Task: estimate the DFT-r2SCAN result for cubic BAs (F-43m) (remark: no self-trapped carrier was found).
Answer: EST (hole) 0.00 eV

Task: estimate the DFT-r2SCAN result for (NH4)4KMgZn6In2F21 (P1).
Answer: EST (hole) 1.43 eV and self-trapped hole (STH) level above Ev 3.10 eV

Q: What does DFT-r2SCAN give for wulfenite (lead molybdate)?
A: The EST (hole) is 0.22 eV and the self-trapped hole (STH) level above Ev is 1.15 eV.